Computed values

Sr2Rh3PtSn4 [P-4m2] by r²SCAN (remark: elastically unstable) → theoretical density 8.52 g cm⁻³
silver gallium tin oxide AgGaSnO2 [#2] by r2SCAN+rVV10 → theoretical density 7.43 g cm⁻³, energy relative to competing phases 64 meV atom⁻¹, E_coh per atom 4.38 eV per atom, density of states at the Fermi energy 0.10 per eV per atom
a-Si0.5Al0.29B0.21O1.75 by r2SCAN+rVV10 (remark: a learned potential made the glass) → mass per unit volume 2.27 g cm⁻³
La2CdAs2P2 [#2] by r²SCAN → theoretical density 5.62 g cm⁻³, E_coh per atom 4.11 eV per atom
K3Fe6Co18GeP14 [#35] by r²SCAN → theoretical density 5.77 g cm⁻³, energy relative to competing phases 83 meV atom⁻¹, E_coh per atom 4.36 eV per atom, density of states at the Fermi energy 0.49 per eV per atom
CdZn4Te5 [I-4] by r2SCAN+rVV10 → theoretical density 5.74 g cm⁻³, energy relative to competing phases 4 meV atom⁻¹, E_coh per atom 2.58 eV per atom
TaRhZn intermetallic [#129] by r²SCAN → theoretical density 12.79 g cm⁻³, energy relative to competing phases 138 meV atom⁻¹, E_coh per atom 5.30 eV per atom, density of states at the Fermi energy 0.61 per eV per atom
Sc5Tl4 intermetallic [#193] by r²SCAN → theoretical density 8.24 g cm⁻³, energy relative to competing phases 2 meV atom⁻¹, E_coh per atom 3.53 eV per atom, density of states at the Fermi energy 0.65 per eV per atom
amorphous Fe0.62B0.26Si0.12 alloy by r²SCAN (remark: a learned potential made the glass) → mass per unit volume 6.72 g cm⁻³
ordered Mg0.5Cd0.5Se [#33] by r²SCAN → theoretical density 4.44 g cm⁻³, energy relative to competing phases 2 meV atom⁻¹, E_coh per atom 3.08 eV per atom
Cu2MgSiTe4 [I-42m] by r2SCAN+rVV10 → theoretical density 5.23 g cm⁻³, energy relative to competing phases 25 meV atom⁻¹, E_coh per atom 3.43 eV per atom
WCoNi2 intermetallic [#59] by r²SCAN → theoretical density 12.90 g cm⁻³, energy relative to competing phases 39 meV atom⁻¹, E_coh per atom 5.51 eV per atom, density of states at the Fermi energy 0.83 per eV per atom
YAl intermetallic [#221] by r²SCAN → theoretical density 4.12 g cm⁻³, energy relative to competing phases 41 meV atom⁻¹, E_coh per atom 4.29 eV per atom, density of states at the Fermi energy 0.32 per eV per atom; vs measured: YAl (Cmcm): density 3.921 g/cm³ (X-ray density)
a-Si0.53Al0.3La0.12Ti0.05O1.79 by r2SCAN+rVV10 (remark: a learned potential made the glass) → density (d) 3.103 g cm⁻³, Young's modulus 79.3 GPa, cation coordination number (mean) 4.44, average bond length 1.850 Å, energy of formation -3.15 eV per atom
CrTi3Se6S2 [#12] by r2SCAN+rVV10 → theoretical density 4.85 g cm⁻³, energy relative to competing phases 29 meV atom⁻¹, E_coh per atom 4.59 eV per atom, density of states at the Fermi energy 0.26 per eV per atom
a-Fe0.57B0.25P0.18 by r²SCAN (remark: a learned potential made the glass) → mass per unit volume 6.46 g cm⁻³
iron nickel boride FeNiB [#125] by r²SCAN → theoretical density 7.85 g cm⁻³, energy relative to competing phases 32 meV atom⁻¹, E_coh per atom 5.40 eV per atom, density of states at the Fermi energy 0.47 per eV per atom
a-Se0.82Si0.18 by a learned potential → mass per unit volume 3.554 g cm⁻³, atomic density 30.661 atoms/nm³, average coordination number 2.363
amorphous Ni0.64Zr0.2Ta0.16 alloy by r²SCAN (remark: a learned potential made the glass) → density (d) 10.063 g cm⁻³, energy of formation -0.261 eV per atom
amorphous Mo0.44B0.26Zn0.18Al0.12 alloy by r²SCAN (remark: a learned potential made the glass) → density (d) 7.669 g cm⁻³, average coordination number 11.55, average bond length 2.621 Å, energy of formation 0.009 eV per atom
Fe2Rh [I4/mmm] by r²SCAN → theoretical density 9.24 g cm⁻³, energy relative to competing phases 3 meV atom⁻¹, E_coh per atom 5.12 eV per atom, density of states at the Fermi energy 0.50 per eV per atom
manganese iron arsenide Mn2FeAs [#216] by r²SCAN → theoretical density 7.75 g cm⁻³
titanium tungsten nitride Ti2W3N5 [#5] by r²SCAN → theoretical density 12.10 g cm⁻³, E_coh per atom 6.77 eV per atom, density of states at the Fermi energy 0.20 per eV per atom
V2RuAg intermetallic [#129], no spin by r²SCAN → theoretical density 9.05 g cm⁻³, E_coh per atom 4.89 eV per atom, density of states at the Fermi energy 0.575 per eV per atom
Sc2SnSiSe6 [#146] by r2SCAN+rVV10 → theoretical density 4.64 g cm⁻³, energy relative to competing phases 98 meV atom⁻¹, E_coh per atom 4.43 eV per atom
amorphous Y90Hf5Ta5 oxide by r2SCAN+rVV10 (remark: a learned potential made the glass) → density (d) 5.540 g cm⁻³, Young's modulus 114.320 GPa, cation coordination number (mean) 6.118, average bond length 2.261 Å, energy of formation -3.780 eV per atom
YNb(PO4)2(SO4) [Cc] by r²SCAN → theoretical density 2.95 g cm⁻³
amorphous silicon zirconium oxynitride (Si0.75Zr0.25O0.633N0.911) by r2SCAN+rVV10 (remark: a learned potential made the glass) → mass per unit volume 3.52 g cm⁻³
KSrPtIrO6 [#11] by r²SCAN → theoretical density 6.77 g cm⁻³, energy relative to competing phases 86 meV atom⁻¹, E_coh per atom 4.64 eV per atom
tantalum manganese antimonide TaMnSb [#129] by r²SCAN → theoretical density 10.15 g cm⁻³, energy relative to competing phases 32 meV atom⁻¹, E_coh per atom 4.74 eV per atom, density of states at the Fermi energy 0.65 per eV per atom
ZrAuIn [F-43m] by r²SCAN → theoretical density 9.90 g cm⁻³, energy relative to competing phases -74 meV atom⁻¹, E_coh per atom 4.44 eV per atom
amorphous Ta67Hf23Nb10 oxide by r2SCAN+rVV10 (remark: a learned potential made the glass) → density (d) 7.451 g cm⁻³, Young's modulus 91.469 GPa, cation coordination number (mean) 5.722, average bond length 1.988 Å, energy of formation -3.133 eV per atom